* ordered Mg0.8Cd0.2S [I-4m2, tetragonal], chromium replacing magnesium, 4e (0, 0, 0.4), under optimal growth conditions for forming this defect: r2SCAN with HSE06 band edges charge-state +2 formation energy (EF at the VB maximum) -1.25 eV, charge-state +1 formation energy (EF at the VB maximum) -0.64 eV, charge-state 0 formation energy (EF at the VB maximum) 0.95 eV, charge-state -1 formation energy (EF at the VB maximum) 4.03 eV
* Sr2ZnSbP [P21/m], Sr vacancy, site 2e at 0.19 0.25 0.4, in the growth that favours it most: r2SCAN+rVV10 with HSE06 band edges (remark: further charges may be stable) charge-state +2 formation energy (EF at the VB maximum) 3.28 eV, charge-state +1 formation energy (EF at the VB maximum) 3.32 eV, charge-state 0 formation energy (EF at the VB maximum) 3.05 eV, charge-state -2 formation energy (EF at the VB maximum) 3.22 eV
* Ba2YGaTe5 [Cmc21, orthorhombic], magnesium replacing yttrium, under the most favorable growth conditions for the defect: r2SCAN+rVV10 with HSE06 band edges charge-state +1 formation energy (EF at the VB maximum) 0.90 eV, charge-state 0 formation energy (EF at the VB maximum) 0.92 eV, charge-state -1 formation energy (EF at the VB maximum) 1.16 eV
* ordered AgGaTe0.5S1.5 [C2, monoclinic], cobalt replacing gallium, under the most favorable growth conditions for the defect: r2SCAN with HSE06 band edges charge-state +2 formation energy (EF at the VB maximum) 0.86 eV, charge-state +1 formation energy (EF at the VB maximum) 0.89 eV, charge-state 0 formation energy (EF at the VB maximum) 0.74 eV, charge-state -1 formation energy (EF at the VB maximum) 1.51 eV, charge-state -2 formation energy (EF at the VB maximum) 4.01 eV
* HfSnS3 [Pnma, orthorhombic], interstitial hafnium, under the most favorable growth conditions for the defect: r2SCAN+rVV10 with HSE06 band edges (remark: further charges may be stable) charge-state +4 formation energy (EF at the VB maximum) -1.25 eV, charge-state +3 formation energy (EF at the VB maximum) -0.42 eV, charge-state +2 formation energy (EF at the VB maximum) 0.65 eV, charge-state +1 formation energy (EF at the VB maximum) 2.03 eV
* HfAs8O18 [C2/c, monoclinic], hydrogen interstitial defect, under the most favorable growth conditions for the defect: r2SCAN with HSE06 band edges charge-state +1 formation energy (EF at the VB maximum) -1.21 eV, charge-state 0 formation energy (EF at the VB maximum) 1.95 eV, charge-state -1 formation energy (EF at the VB maximum) 4.60 eV
* SrGa2O4 [P21, monoclinic], hydrogen interstitial defect, under the most favorable growth conditions for the defect: r2SCAN with HSE06 band edges charge-state +1 formation energy (EF at the VB maximum) -2.25 eV, charge-state -1 formation energy (EF at the VB maximum) 5.69 eV
* CaSnF6 [Fm-3m, cubic], antimony replacing tin, under the most favorable growth conditions for the defect: r2SCAN with HSE06 band edges charge-state +1 formation energy (EF at the VB maximum) -4.52 eV, charge-state -1 formation energy (EF at the VB maximum) 7.26 eV
* BaSr2As2 [P-3m1, trigonal], holmium replacing strontium, under the most favorable growth conditions for the defect: r2SCAN+rVV10 with HSE06 band edges charge-state +1 formation energy (EF at the VB maximum) -0.74 eV, charge-state 0 formation energy (EF at the VB maximum) 1.25 eV
* KCu4AsS4 [P21, monoclinic], copper monovacancy, 2a site, fractional coordinates 0.13, 0.49, 0.39, growth limit where the defect forms most readily: r2SCAN with HSE06 band edges charge-state 0 formation energy (EF at the VB maximum) 1.02 eV, charge-state -1 formation energy (EF at the VB maximum) 1.15 eV
* SnTe3O8 [Ia-3, cubic], antimony replacing tin, under the most favorable growth conditions for the defect: r2SCAN with HSE06 band edges charge-state +1 formation energy (EF at the VB maximum) -2.87 eV, charge-state -1 formation energy (EF at the VB maximum) 3.90 eV
* ScSbSe3 [P21/m, monoclinic], nitrogen replacing selenium, 2e (0.78, 0.25, 0.51), under optimal growth conditions for forming this defect: r2SCAN+rVV10 with HSE06 band edges charge-state 0 formation energy (EF at the VB maximum) 2.03 eV, charge-state -1 formation energy (EF at the VB maximum) 2.06 eV
* chalcopyrite GaSb0.5As0.5, interstitial antimony, under the most favorable growth conditions for the defect: r2SCAN+rVV10 with HSE06 band edges charge-state 0 formation energy (EF at the VB maximum) 3.80 eV, charge-state -3 formation energy (EF at the VB maximum) 7.58 eV
* MgZnSe2 [Pmn21], Li on Zn's site, in the growth that favours it most: r2SCAN+rVV10 with HSE06 band edges (remark: further charges may be stable) charge-state +1 formation energy (EF at the VB maximum) 1.59 eV, charge-state 0 formation energy (EF at the VB maximum) 1.02 eV, charge-state -1 formation energy (EF at the VB maximum) 1.61 eV
* BeZnSi2As4 [I-4, tetragonal], zinc monovacancy, under the most favorable growth conditions for the defect: r2SCAN with HSE06 band edges (remark: further charges may be stable) charge-state +2 formation energy (EF at the VB maximum) 2.56 eV, charge-state +1 formation energy (EF at the VB maximum) 2.85 eV, charge-state -1 formation energy (EF at the VB maximum) 2.92 eV, charge-state -2 formation energy (EF at the VB maximum) 3.12 eV
* Cu2ZnSnS4 [Pmn21, orthorhombic], zinc-on-copper antisite defect, under the most favorable growth conditions for the defect: r2SCAN with HSE06 band edges (remark: further charges may be stable) charge-state +1 formation energy (EF at the VB maximum) -0.16 eV
* ordered Ga0.75Al0.25Sb [P-43m, cubic], gallium monovacancy, under the most favorable growth conditions for the defect: r2SCAN+rVV10 with HSE06 band edges (remark: further charges may be stable) charge-state +1 formation energy (EF at the VB maximum) 2.66 eV, charge-state -1 formation energy (EF at the VB maximum) 2.65 eV, charge-state -2 formation energy (EF at the VB maximum) 2.96 eV, charge-state -3 formation energy (EF at the VB maximum) 3.44 eV
* SrBiS2F [P4/nmm], Cl on S's site, site 2c at 0.25 0.25 0.81, in the growth that favours it most: r2SCAN+rVV10 with HSE06 band edges (remark: further charges may be stable; By its imaginary polar vibration the perfect crystal would distort at 0 K, and these numbers are for the undistorted form) charge-state +1 formation energy (EF at the VB maximum) -0.90 eV
* ordered Mg0.75Hg0.25O [Cmmm, orthorhombic], interstitial oxygen, atomic chemical potentials pinned by the products of host decomposition: r2SCAN with HSE06 band edges (remark: further charges may be stable) charge-state 0 formation energy (EF at the VB maximum) 2.09 eV, charge-state -1 formation energy (EF at the VB maximum) 4.08 eV, charge-state -2 formation energy (EF at the VB maximum) 6.17 eV
* Ca6HfO8 [Fm-3m, cubic], calcium monovacancy, under the most favorable growth conditions for the defect: r2SCAN with HSE06 band edges charge-state +1 formation energy (EF at the VB maximum) 3.75 eV, charge-state -1 formation energy (EF at the VB maximum) 4.75 eV, charge-state -2 formation energy (EF at the VB maximum) 6.38 eV
* brannerite-type ZnV2O6 [C2/m], Li on Zn's site, in the growth that favours it most: r2SCAN with HSE06 band edges charge-state +3 formation energy (EF at the VB maximum) -2.15 eV, charge-state +2 formation energy (EF at the VB maximum) -0.47 eV, charge-state -1 formation energy (EF at the VB maximum) 2.55 eV
* GaSb, tin replacing antimony, under the most favorable growth conditions for the defect: r2SCAN+rVV10 with HSE06 band edges charge-state 0 formation energy (EF at the VB maximum) 0.49 eV, charge-state -1 formation energy (EF at the VB maximum) 0.51 eV
* Ag2CdSnS4 [Pc, monoclinic], chromium replacing tin, under the most favorable growth conditions for the defect: r2SCAN+rVV10 with HSE06 band edges charge-state +2 formation energy (EF at the VB maximum) 1.12 eV, charge-state +1 formation energy (EF at the VB maximum) 0.93 eV, charge-state 0 formation energy (EF at the VB maximum) 1.22 eV, charge-state -1 formation energy (EF at the VB maximum) 2.70 eV, charge-state -2 formation energy (EF at the VB maximum) 5.07 eV
* cubic perovskite CsCaF3 [Pm-3m, cubic], sulfur replacing fluorine, under the most favorable growth conditions for the defect: r2SCAN with HSE06 band edges (remark: further charges may be stable) charge-state +3 formation energy (EF at the VB maximum) -4.88 eV, charge-state +2 formation energy (EF at the VB maximum) -3.08 eV, charge-state +1 formation energy (EF at the VB maximum) -0.59 eV, charge-state 0 formation energy (EF at the VB maximum) 2.66 eV, charge-state -1 formation energy (EF at the VB maximum) 7.64 eV
* Zr3O3N2 [Cmcm, orthorhombic], carbon replacing oxygen, growth environment most conducive to this defect, lattice site 4c (0, 0.75, 0.25): r2SCAN with HSE06 band edges (remark: further charges may be stable) charge-state -2 formation energy (EF at the VB maximum) 7.54 eV
* AlN [P42/mnm], interstitial N, in the growth that favours it most: r2SCAN with HSE06 band edges charge-state +3 formation energy (EF at the VB maximum) 3.86 eV, charge-state +2 formation energy (EF at the VB maximum) 3.14 eV, charge-state +1 formation energy (EF at the VB maximum) 3.51 eV, charge-state 0 formation energy (EF at the VB maximum) 5.18 eV, charge-state -1 formation energy (EF at the VB maximum) 7.48 eV, charge-state -2 formation energy (EF at the VB maximum) 12.89 eV
* Ra2SrSe3 [P-3m1], Ra vacancy, in the growth that favours it most: r2SCAN+rVV10 with HSE06 band edges charge-state -2 formation energy (EF at the VB maximum) 4.28 eV
* O1-NiO2 [P-3m1, trigonal], oxygen monovacancy, atomic chemical potentials pinned by the products of host decomposition: r2SCAN+rVV10 with HSE06 band edges charge-state +1 formation energy (EF at the VB maximum) 1.10 eV, charge-state 0 formation energy (EF at the VB maximum) 2.04 eV, charge-state -1 formation energy (EF at the VB maximum) 3.82 eV
* orthorhombic MgSiN2 [Pna21], Si on N's site, site 4a at 0.11 0.16 0.42, in the growth that favours it most: r2SCAN with HSE06 band edges (remark: further charges may be stable) charge-state +3 formation energy (EF at the VB maximum) 1.17 eV, charge-state +2 formation energy (EF at the VB maximum) 1.92 eV, charge-state +1 formation energy (EF at the VB maximum) 3.32 eV, charge-state 0 formation energy (EF at the VB maximum) 5.15 eV, charge-state -1 formation energy (EF at the VB maximum) 8.11 eV
* Rb2Pt3S4 [Fmmm, orthorhombic], platinum-on-rubidium antisite defect, under the most favorable growth conditions for the defect: r2SCAN+rVV10 with HSE06 band edges charge-state -1 formation energy (EF at the VB maximum) 3.48 eV
* La(CN2)Cl [P21/m, monoclinic], silicon replacing nitrogen, Wyckoff position 2e at (0.57, 0.25, 0.84), chemical potentials fixed by the host's decomposition products: r2SCAN with HSE06 band edges charge-state +3 formation energy (EF at the VB maximum) 0.05 eV, charge-state +2 formation energy (EF at the VB maximum) 2.58 eV, charge-state 0 formation energy (EF at the VB maximum) 7.13 eV, charge-state -1 formation energy (EF at the VB maximum) 9.73 eV
* AgBS2 [R3c, rhombohedral], sulfur-on-boron antisite defect, under the most favorable growth conditions for the defect: r2SCAN with HSE06 band edges charge-state +1 formation energy (EF at the VB maximum) 1.12 eV, charge-state 0 formation energy (EF at the VB maximum) 2.06 eV, charge-state -1 formation energy (EF at the VB maximum) 3.33 eV